DFT results

When C6H15SSb in P31c is calculated with r²SCAN+rVV10, the conduction-band effective mass is 1.70 m₀.